According to rev-vdW-DF2, W2P3 (P-6m2) has a conventional cell volume of 78.44 Å³, a number of formula units Z of 1 and a volume per atom of 15.69 Å³.
According to r²SCAN, GeZn4O5 (R3m) has a conventional cell volume (hexagonal axes) of 378.2 Å³ and a number of atoms in the cell of 30.
At the HSE level, Mg2NbN3 (C2/c) shows a conventional cell volume (24 atoms) of 292.3 Å³.
According to HSE, Lu2MoO6 (I-42m) has a conventional cell volume of 244.5 Å³ and a number of formula units Z of 2.
According to r²SCAN, Ti6BN3 (P21/m) has a conventional cell volume (Z = 2) of 227.8 Å³.
At the r²SCAN level, V2CuGa (Pmmm) shows a conventional cell volume (Z = 1) of 53.48 Å³.
According to B3LYP, spinel CuRh2S4 (Fd-3m) has a conventional cell volume of 993.4 Å³ and a number of formula units Z of 8.
At the GGA-PBEsol level, Li3Al2NiO6 (C2/m) shows a conventional cell volume of 195.1 Å³ and a number of atoms in the cell of 24.
At the PET-OMAD-S (machine-learned potential) level, Na2LaSbTe4 (P2/m) shows a conventional cell volume (Z = 1) of 259.3 Å³ and a volume per atom of 32.42 Å³.
According to PET-OMat-S+D3(BJ) (machine-learned potential), BiSbTe3 (R3m) has a conventional cell volume (hexagonal axes, Z = 3) of 493.3 Å³.
According to r²SCAN, SrBeGeO4 (I-4) has a conventional cell volume (Z = 2) of 185.5 Å³.
According to r2SCAN+rVV10, LiBe2F5 (Ccc2) has a conventional cell volume of 377.6 Å³, a number of formula units Z of 4 and a volume per atom of 11.80 Å³.
At the PET-MAD-S 1.6 (machine-learned potential) level, ordered Ta2.5Nb0.5Si (P-4m2) shows a conventional cell volume of 133.0 Å³ and a number of atoms in the cell of 8.
At the rev-vdW-DF2 level, TiZrSSe3 (Pm) shows a conventional cell volume of 136.0 Å³ and a number of formula units Z of 1.
At the SevenNet-0+D3(BJ) (machine-learned potential) level, Y2InGaC2O2 (P3m1) shows a conventional cell volume of 117.7 Å³, a number of formula units Z of 1 and a volume per atom of 14.71 Å³.
According to r2SCAN+rVV10, C7H4BrN (P21/c) has a conventional cell volume (52 atoms) of 627.1 Å³ and a volume per atom of 12.06 Å³.